Computed values

Q: What does r²SCAN give for Ba3P6O6N8 (P-3, trigonal)?
A: The avg. on-site spring constant k of Ba is 93 N/m, the avg. on-site spring constant k of P is 839 N/m, the avg. on-site spring constant k of O is 315 N/m and the avg. on-site spring constant k of N is 461 N/m.

Task: estimate the r²SCAN+rVV10 result for ordered Hg0.25Cd0.75Te (P-4m2, tetragonal).
Answer: avg. on-site spring constant k of Hg 62 N/m, avg. on-site spring constant k of Cd 76 N/m and avg. on-site spring constant k of Te 105 N/m

Task: estimate the r²SCAN result for WTi (Amm2, orthorhombic).
Answer: avg. on-site spring constant k of Ti 139 N/m and avg. on-site spring constant k of W 208 N/m

Q: What does r²SCAN give for PtPdF6 (P2_1/c, monoclinic)?
A: The avg. on-site spring constant k of Pd is 213 N/m, the avg. on-site spring constant k of Pt is 807 N/m and the avg. on-site spring constant k of F is 155 N/m.

Task: estimate the r²SCAN result for CaCs2F4 (I4/mmm, tetragonal).
Answer: avg. on-site spring constant k of Cs 35 N/m, avg. on-site spring constant k of Ca 171 N/m and avg. on-site spring constant k of F 58 N/m

Q: What does r²SCAN give for ScY2SbO7 (Imma, orthorhombic)?
A: The avg. on-site spring constant k of Y is 182 N/m, the avg. on-site spring constant k of Sc is 256 N/m, the avg. on-site spring constant k of Sb is 633 N/m and the avg. on-site spring constant k of O is 211 N/m.

Task: estimate the r²SCAN result for Au2Sr4BaO8 (I4/mmm, tetragonal).
Answer: avg. on-site spring constant k of Ba 112 N/m, avg. on-site spring constant k of Sr 110 N/m, avg. on-site spring constant k of Au 445 N/m and avg. on-site spring constant k of O 151 N/m

Q: What does r²SCAN give for In2TiMg (P4/mmm, tetragonal)?
A: The avg. on-site spring constant k of Mg is 73 N/m, the avg. on-site spring constant k of Ti is 89 N/m and the avg. on-site spring constant k of In is 93 N/m.

Q: What does r²SCAN give for Sr3SiO5 (strontium oxyorthosilicate) (P4/ncc, tetragonal)?
A: The avg. on-site spring constant k of Sr is 120 N/m, the avg. on-site spring constant k of Si is 743 N/m and the avg. on-site spring constant k of O is 220 N/m.

Q: What does r²SCAN+rVV10 give for C2H4O2N2 (P2_1/c, monoclinic)?
A: The avg. on-site spring constant k of C is 929 N/m, the avg. on-site spring constant k of H is 223 N/m, the avg. on-site spring constant k of O is 436 N/m and the avg. on-site spring constant k of N is 832 N/m.

Q: What does r²SCAN+U give for VP2O7 (C2/c, monoclinic)?
A: The avg. on-site spring constant k of V is 543 N/m, the avg. on-site spring constant k of P is 1041 N/m and the avg. on-site spring constant k of O is 394 N/m.

Q: What does r²SCAN give for Pd9Mn7 (I4/mmm, tetragonal)?
A: The avg. on-site spring constant k of Mn is 110 N/m and the avg. on-site spring constant k of Pd is 129 N/m.

Task: estimate the r²SCAN+rVV10 result for InBiS2 (R-3m, rhombohedral).
Answer: avg. on-site spring constant k of Bi 71 N/m, avg. on-site spring constant k of In 27 N/m and avg. on-site spring constant k of S 53 N/m

Task: estimate the r²SCAN+U result for TiNbO4 (C2/m).
Answer: avg. on-site spring constant k of Ti 270 N/m, avg. on-site spring constant k of Nb 510 N/m and avg. on-site spring constant k of O 208 N/m

Task: estimate the r²SCAN result for SnGaSr (P6_3/mmc, hexagonal).
Answer: avg. on-site spring constant k of Sr 66 N/m, avg. on-site spring constant k of Ga 88 N/m and avg. on-site spring constant k of Sn 93 N/m

Q: What does r²SCAN give for Nb4Ti2Ba7O21 (R-3m, rhombohedral)?
A: The avg. on-site spring constant k of Ba is 114 N/m, the avg. on-site spring constant k of Ti is 368 N/m, the avg. on-site spring constant k of Nb is 512 N/m and the avg. on-site spring constant k of O is 181 N/m.

Q: What does r²SCAN+rVV10 give for In4ZnP4S (R3m, rhombohedral)?
A: The avg. on-site spring constant k of Zn is 77 N/m, the avg. on-site spring constant k of In is 152 N/m, the avg. on-site spring constant k of P is 178 N/m and the avg. on-site spring constant k of S is 106 N/m.

Task: estimate the r²SCAN result for VUSe3 (Pnma, orthorhombic).
Answer: avg. on-site spring constant k of U 120 N/m, avg. on-site spring constant k of V 115 N/m and avg. on-site spring constant k of Se 109 N/m

Q: What does r²SCAN give for CdC2O4 (cadmium(II) oxalate) (P2_1/c, monoclinic)?
A: The avg. on-site spring constant k of Cd is 136 N/m, the avg. on-site spring constant k of C is 869 N/m and the avg. on-site spring constant k of O is 426 N/m.

Q: What does r²SCAN+rVV10 give for SrCs4I6 (R-3c, rhombohedral)?
A: The avg. on-site spring constant k of Cs is 23 N/m, the avg. on-site spring constant k of Sr is 69 N/m and the avg. on-site spring constant k of I is 30 N/m.

Q: What does r²SCAN+rVV10 give for TlLiCs2Cl6 (Fm-3m, cubic)?
A: The avg. on-site spring constant k of Cs is 27 N/m, the avg. on-site spring constant k of Li is 17 N/m, the avg. on-site spring constant k of Tl is 148 N/m and the avg. on-site spring constant k of Cl is 48 N/m.

Q: What does r²SCAN give for ZnCuBa2O2Se2 (P3m1, trigonal)?
A: The avg. on-site spring constant k of Ba is 101 N/m, the avg. on-site spring constant k of Cu is 84 N/m, the avg. on-site spring constant k of Zn is 114 N/m, the avg. on-site spring constant k of O is 123 N/m and the avg. on-site spring constant k of Se is 79 N/m.

Task: estimate the r²SCAN+rVV10 result for GaInAg2Se4 (I-4, tetragonal).
Answer: avg. on-site spring constant k of Ag 50 N/m, avg. on-site spring constant k of In 139 N/m, avg. on-site spring constant k of Ga 152 N/m and avg. on-site spring constant k of Se 128 N/m

Q: What does r²SCAN+rVV10 give for Sn3SrSe4 (Pm, monoclinic)?
A: The avg. on-site spring constant k of Sr is 67 N/m, the avg. on-site spring constant k of Sn is 71 N/m and the avg. on-site spring constant k of Se is 77 N/m.